| crystal | symmetry | case | functional | remark | result |
|---|---|---|---|---|---|
| orthorhombic aluminum oxyfluoride (AlOF) | Pnma | at 600 K | r2SCAN | - | phonon thermal conductivity (κph) 3.6 W/m-K; lattice contribution to thermal conductivity in the isotopically pure limit 3.7 W/m-K; phonon thermal conductivity for a grain size of 100 nm 3.3 W/m-K; lattice thermal diffusivity 1.0 mm²/s; volumetric heat capacity at constant volume 3.60 MJ/(m³ K); anharmonic phonon linewidth as a percentage of phonon frequency (weighted by heat capacity) 3.9 |
| monoclinic Y2Pt6Si | C2/m | - | r2SCAN | - | elastic stiffness constant C11 297 GPa; elastic stiffness constant C12 125 GPa; elastic stiffness constant C13 124 GPa; elastic stiffness constant C22 306 GPa; elastic stiffness constant C23 129 GPa; elastic stiffness constant C33 250 GPa |
| (110) tetragonal SrLa2Ag surface | P4mm | 8.0 Å film | HSE03 | - | density of states within about 0.2 eV of the Fermi energy 1.047 states/eV per atom |
| tetragonal Ti3Pd5 | P4/mmm | Mg at the Pd position (next to 5 Pd and 5 Ti), 1 in 20 | r2SCAN+D3(BJ) | - | density of states within about 0.4 eV of the Fermi energy 0.688 states/eV per atom |
| tetragonal ScTi4Ga5 | P4/mmm | - | r2SCAN | - | density of states within about 0.2 eV of the Fermi energy 0.614 states/eV per atom; near-EF spin polarization 9.39 %; largest local magnetic moment (spin contribution) 0.304 μ_B |
| Ga4Al3As7 | R3m | - | LDA | - | calculated energy gap 0.68 eV |
| monoclinic tungsten trioxide (WO3) | P2_1/c | Co in an interstitial position | HSE06 | - | trap level Et − Ev (3+/4+) 0.36 eV; trap depth Ec − Et (3+/4+) 2.71 eV; trap level Et − Ev (2+/3+) 0.80 eV; trap depth Ec − Et (2+/3+) 2.27 eV |
| monoclinic CaNb2O3(PO4)2 | C2/c | p-type conduction | HSE06 + SOC | - | S (900 K, doping 1e+18 cm⁻³) 804 uV/K; S (900 K, doping 1e+19 cm⁻³) 606 uV/K; S (900 K, doping 1e+20 cm⁻³) 408 uV/K; S (900 K, doping 1e+21 cm⁻³) 218 uV/K |
| monoclinic La3IrZn3 | C2/m | - | r2SCAN | - | intraband plasma frequency 2.89 eV; rms band velocity at the Fermi level 3.12 ×10⁵ m/s; bulk resistivity × electron mean free path 19.3 ×10⁻¹⁶ Ω m²; ħω_p,min 2.28 eV; maximum Drude plasma frequency 3.16 eV; ρλ along the most favorable axis 16.3 ×10⁻¹⁶ Ω m² |
| SrIn2 | P63/mmc | - | r2SCAN + SOC | The undoped crystal's own electrons and holes change the coefficient by 10 μV/K or more up to 10²⁰ per cm³ at 300 K, up to 10²⁰ at 600 K and up to 10²⁰ at 900 K, and the second set's often at heavier doping and lower temperature too. Those values, of which some even have their sign reversed, hang on the overlap, and on giving electrons and holes the same relaxation time. r2SCAN can close a real gap. HSE06 gives these bands no gap | undoped conductivity σ divided by scattering time τ at 300 K 49 ×10¹⁸ per Ω m s; undoped conductivity σ divided by scattering time τ at 600 K 51 ×10¹⁸ per Ω m s; undoped conductivity σ divided by scattering time τ at 900 K 57 ×10¹⁸ per Ω m s |
| cubic Bi5S8 | F-43m | - | r2SCAN+rVV10 | - | density of states at the Fermi level 0.24 per eV per atom |
| tetragonal Mg2Ru2As | P4/mbm | - | r2SCAN | - | intraband plasma frequency 3.36 eV; rms band velocity at the Fermi level 5.05 ×10⁵ m/s; bulk resistivity × electron mean free path 23.5 ×10⁻¹⁶ Ω m²; ħω_p,min 2.53 eV; maximum Drude plasma frequency 4.60 eV; ρλ along the most favorable axis 14.2 ×10⁻¹⁶ Ω m² |
| tetragonal Cs2AgCl7 | I4/mmm | - | r2SCAN+rVV10 | - | electron effective mass in the ab plane 0.35 m_e |
| cubic Rb2MgCdF6 | Fm-3m | +2% biaxial strain in the (001) plane, other dimensions held | HSE06 | - | effective mass of electrons 0.53 m_e |
| BaSrTiS4 | P21/m | holes | HSE06 + SOC | - | S (600 K, doping 1e+18 cm⁻³) 700 uV/K; S (600 K, doping 1e+19 cm⁻³) 501 uV/K; S (600 K, doping 1e+20 cm⁻³) 303 uV/K; S (600 K, doping 1e+21 cm⁻³) 110 uV/K |
| hexagonal ScPt3Ga6 | P6_3/mcm | - | r2SCAN | - | volume 16.3 Å^3/atom |
| tetragonal NiCu3Zn4 | P4/mmm | - | r2SCAN | - | number of electrons in occupied 3d states per Ni atom 9.0; DOS-weighted average of E − EF over occupied Ni 3d states -1.89 eV; number of electrons in occupied 3d states per Cu atom 9.8; DOS-weighted average of E − EF over occupied Cu 3d states -3.43 eV; number of electrons in occupied 3d states per Zn atom 10; DOS-weighted average of E − EF over occupied Zn 3d states -7.74 eV |
| CaCo2SiB | I4mm | - | r2SCAN | - | elastic stiffness constant C11 240 GPa; elastic stiffness constant C12 75.8 GPa; elastic stiffness constant C13 51.2 GPa; elastic stiffness constant C33 76.8 GPa; elastic stiffness constant C44 77.1 GPa; elastic stiffness constant C66 120 GPa |
| wurtzite magnesium selenide | - | F at the Se position | HSE06 | - | trap level Et − Ev (0/+) 2.98 eV; trap depth Ec − Et (0/+) 0.70 eV; trap level Et − Ev (-/0) 3.22 eV; trap depth Ec − Et (-/0) 0.47 eV |
| amorphous 67.4SiO2–22.1SrO–10.5Al2O3 (mol%) | - | - | r2SCAN+rVV10 | a learned potential made the glass | specific mass 2.85 g/cm³ |
| Lu3Ti on amorphous Al2O3 | - | - | r2SCAN | a learned potential made the glass; this method failed a lab check: effective work function on HfO₂ | EWF 3.37 eV |
| tetragonal Sc5Co4In | P4/mmm | - | PBEsol | - | elastic constant C44 56.74 GPa; νH 0.311; polycrystalline longitudinal elastic wave velocity vl 5.349 km s⁻¹; vt (polycrystal) 2.799 km s⁻¹; Debye temperature from elastic constants 370.1 K |
| monoclinic CsLiCd3O4 | Cm | neutral Cd monovacancy (site 3 of 3), 27-atom cell | SCAN | - | total magnetization of the cell 2 μ_B; largest local magnetic moment (spin contribution) 0.267 μ_B |
| K2ScUTe4 | P2/m | - | r2SCAN+rVV10 | - | effective mass of holes in the b direction 0.51 m_e |